Simulation summary

DFT-HSE06 predicts that Ba2TaSnO6 (P4/mmm) has a bulk modulus B of 123 GPa.

DFT-r2SCAN gives SrGaH₄I (C2/m, no. 12) a volume of 18.7 Å³/atom.

DFT-r2SCAN gives a V_Ga-F_O pair in β-Ga₂O₃ (remark: the host may rearrange around v_Ga(-2); v_Ga can rearrange into a lower defect) a binding energy of the complex for F_O⁺¹ + V_Ga⁻² → (F_O-V_Ga)⁻¹ (isolated defects minus complex) of 2.14 eV.

DFT-r2SCAN predicts that LaAlS₃ (P2₁/c, no. 14) has a VB1–VB2 splitting of 0.00 eV.

DFT-r2SCAN gives AgGa4Al (C2/c) a maximum ρλ over the transport axes of 12.6 ×10⁻¹⁶ Ω m².

DFT-r2SCAN gives KAlP₄O₁₂ (C2/m, no. 12) a mean force-constant self-term for K of 30 N/m, a mean force-constant self-term for Al of 317 N/m, a mean force-constant self-term for P of 1061 N/m and a mean force-constant self-term for O of 410 N/m.

r2SCAN+rVV10 gives amorphous Ge5Se63Te32 (remark: a learned potential made the glass; this method failed its lab check; its conductivities tend to be low) a 100 K thermal conductivity by the Allen-Feldman (AF) method of 0.127 W m-1 K-1, a 150 K thermal conductivity by the Allen-Feldman (AF) method of 0.131 W m-1 K-1, a 200 K thermal conductivity by the Allen-Feldman (AF) method of 0.133 W m-1 K-1, a 250 K thermal conductivity by the Allen-Feldman (AF) method of 0.134 W m-1 K-1, a 400 K thermal conductivity by the Allen-Feldman (AF) method of 0.135 W m-1 K-1 and a 500 K thermal conductivity by the Allen-Feldman (AF) method of 0.135 W m-1 K-1.

DFT-r2SCAN gives Sc₅Ni₄Si₆ (Immm, no. 71) a real part of the dielectric constant at a wavelength of 633 nm of 8.5 and an imaginary part of the dielectric function at 633 nm of 21.